Simulation summary

[r2SCAN + spin-orbit coupling] wurtzite aluminum antimonide (space group P6_3mc, hexagonal), n-type conduction: maximum power factor divided by relaxation time at 300 K = 52 ×10¹⁰ W/(m K² s), maximum power factor divided by relaxation time at 600 K = 110 ×10¹⁰ W/(m K² s), maximum power factor divided by relaxation time at 900 K = 180 ×10¹⁰ W/(m K² s)
[r2SCAN+rVV10] BaZnP (space group C2/m): calculated VBM–CBM gap = 0.00 eV